Computed values

DFT (PBEsol) run on ordered Ba0.5Sr0.5TiO3 [Amm2] finished: conventional cell volume (20 atoms) = 244.5 Å³, volume per atom = 12.23 Å³